Simulation summary

1. bilayer ruthenate Ca3Ru2O7: HSE06 electron effective mass along the lightest direction 1.6 m0, largest principal electron effective mass 2.9 m0, me* (DOS) 1.2 m0, effective conduction band density of states (300 K) 3.5e+19 cm⁻³, effective mass of a hole (m*h) 3.4 m0, smallest principal hole effective mass 1.6 m0